Within r2SCAN, GdTa3H8 (Pm-3m) is found to have a total spin moment per formula unit of 0.00 μB. Within r2SCAN, orthorhombic Fe₂Se₄Si (Pnma, orthorhombic) is found to have a total spin moment per formula unit of 0.00 μB. Within r²SCAN+rVV10, rhombohedral Cs₂O₆Se₂Zn (R3̄m, rhombohedral) is found to have a total spin moment per formula unit of 0.00 μB. triclinic Ag₅BiS₃Se (P1̄, triclinic) was studied in r²SCAN+rVV10, where its total spin moment per formula unit equals 0.00 μB. Within PBEsol, BaPa2P4 (I-42d) is found to have a total spin moment per formula unit of 0.00 μB. Within r2SCAN, orthorhombic CuNaSe₂ (Pnnm, orthorhombic) is found to have a total spin moment per formula unit of 0.00 μB. monoclinic Mo₂Si₂Te₇ (C2, monoclinic) was studied in r²SCAN+rVV10, where its total spin moment per formula unit equals 0.00 μB. Within r²SCAN+U, Li2NiO2F (C2/m) is found to have a total spin moment per formula unit of 0.00 μB. CsGaS2-mC16 (C2/c) was studied in HSE06+D3, where its total spin moment per formula unit equals 0.00 μB. Within r2SCAN, monoclinic tetratitanium heptaoxide (C2/m, monoclinic) is found to have a total spin moment per formula unit of 0.00 μB. Within r²SCAN+rVV10, hexagonal CsIn₂Ni₉Sn₅ (P6̄m2, hexagonal) is found to have a total spin moment per formula unit of 0.00 μB. Within r2SCAN, monoclinic Al₂CuGa₂Ge₈Li₃N₁₆ (Pm, monoclinic) is found to have a total spin moment per formula unit of 0.00 μB.